BiGaO6Sr2 (P21/c) by r²SCAN -> volume of the unit cell (20 atoms) 260.8 Å³
Ca4CdSn2 (R-3m) by PET-OMat-S (machine-learned potential) -> volume of the unit cell (hexagonal axes, Z = 3) 668.4 Å³
F4NaTm (P21/m) by r²SCAN -> volume of the unit cell 141.2 Å³, number of formula units Z 2
SnTe3Y4 (Cmmm) by LDA -> volume of the unit cell (16 atoms) 442.6 Å³, volume per atom 27.66 Å³
cubic zirconium(IV) oxide (Fm-3m) by GGA-PBEsol -> volume of the unit cell 130.8 Å³, number of atoms in the cell 12, volume per atom 10.90 Å³
N8Si3Sn3 (Pm) by HSE -> volume of the unit cell 184.8 Å³, number of formula units Z 1, volume per atom 13.20 Å³
NbSi4Ti3 (Pmmm) by GGA-PBEsol -> volume of the unit cell (Z = 1) 116.1 Å³
Hf4Mg3Zr2 (P-1) by mBEEF -> volume of the unit cell 201.0 Å³, number of formula units Z 1
ZrCl4 (zirconium chloride) (P2/c) by PET-OMAD-S+D3(BJ) (machine-learned potential) -> volume of the unit cell (10 atoms) 256.1 Å³
AgZn2 (P63/mmc) by HSE -> volume of the unit cell 187.5 Å³, number of formula units Z 4, volume per atom 15.62 Å³
Ge7Pb (P3m1) by SCAN -> volume of the unit cell (8 atoms) 199.8 Å³, volume per atom 24.98 Å³
BiNNiSr2 (P4/mmm) by r²SCAN -> volume of the unit cell 117.5 Å³, number of atoms in the cell 5